DFT results

tetragonal LaB₂C₂ (P4/mbm) by r²SCAN => unit cell volume (10 atoms) 116.2 Å³
rhombohedral Na₃ScCl₆ (sodium scandium chloride) (R3̄) by r2SCAN+D3(BJ)-ATM => unit cell volume (hexagonal axes, 30 atoms) 730.1 Å³